Ga2Si2O7 in C2/m, #12
functional: DFT (r2SCAN)
frequency of the lowest Γ-point optical mode (negative values denote imaginary frequencies): 96.46 cm-1

InSi2 in R-3m
functional: MACE-MPA-0 (machine-learned potential)
frequency of the lowest Γ-point optical mode (negative values denote imaginary frequencies): 34.57 cm-1

NaGaO2 in I-42d, -3% biaxial strain in the (100) plane
functional: DFT-PBEsol
frequency of the lowest Γ-point optical mode (negative values denote imaginary frequencies): 151.6 cm-1
orientationally averaged electronic relative permittivity ε_r,∞: 3.216
n_∞ (orientational average): 1.793

Mg6ZrTe8 in Fm-3m
functional: DFT (r2SCAN)
frequency of the lowest Γ-point optical mode (negative values denote imaginary frequencies): 35.90 cm-1
mean κ_lat (T = 300 K): 1.056 W m-1 K-1
average κ_L at 300 K (isotopically pure): 1.060 W m-1 K-1

NiSiO3 in R-3, #148, -1.5% axial strain in the [0001] direction
functional: DFT (r2SCAN)
frequency of the lowest Γ-point optical mode (negative values denote imaginary frequencies): 212.7 cm-1

WAlN2 in P3m1, #156
functional: PET-OMAD-S (machine-learned potential)
frequency of the lowest Γ-point optical mode (negative values denote imaginary frequencies): 60.99 cm-1

AuCoS2 in R-3m
functional: SevenNet-0 (machine-learned potential)
frequency of the lowest Γ-point optical mode (negative values denote imaginary frequencies): 63.02 cm-1

ScAlTe3 in P21/m, #11
functional: DFT-PBEsol
frequency of the lowest Γ-point optical mode (negative values denote imaginary frequencies): 30.21 cm-1